Simulation summary

HSE06+D3 gives GdNi (Cmcm) a net moment of 7.4 μB/formula unit.

HSE06+D3(BJ) predicts that 2H-vanadium ditelluride (remark: other calculations of this phase find no net moment) has a net moment of 0.99 μB/formula unit.

r²SCAN gives Fe₂MnPdNi₄ (P4/mmm) (remark: another spin order may be lower) a net moment of 13.21 μB/formula unit.

GGA-PBE predicts that monoclinic thulium niobate (remark: 4f moments left out) has a net moment of 0.00 μB/formula unit.

r²SCAN+rVV10 gives tantalum borate (TaBO₄) (I4₁/amd) a net moment of 0.00 μB/formula unit.

r²SCAN predicts that ZnGeSiO₅ (P2₁) has a net moment of 0.00 μB/formula unit.

GGA-PBE gives BaBi₂F₈ (R3̄m) a net moment of 0.00 μB/formula unit.

r²SCAN gives NaCu₂ZnS₃ (R3m) a net moment of 0.00 μB/formula unit.

r²SCAN predicts that MgMn(CN₂)₂ (R3̄m) has a net moment of 0.00 μB/formula unit.

r²SCAN predicts that lanthana (La₂O₃) (Pnma) has a net moment of 0.00 μB/formula unit.

r²SCAN gives Ba₄Mn₃TiO₁₂ (R3̄m) a net moment of 0.00 μB/formula unit.

r²SCAN+rVV10 gives InTaS3I (Pca21) (remark: the magnetic order is undecided) a net moment of 0.64 μB/formula unit.

r²SCAN gives LiAlB14 (Imma) a net moment of 0.00 μB/formula unit.

HSE gives CrPd₈ (I4/mmm) (remark: not the ground state) a net moment of 1.80 μB/formula unit.

r²SCAN gives Hf3Ti7Ga3Sb3 (P-62m) a net moment of 0.00 μB/formula unit.